Cu(001) on top of Ca-terminated orthorhombic perovskite-structured CaZrO3(010) was studied in r2SCAN+rVV10, where its spacing equals 2.26 Å.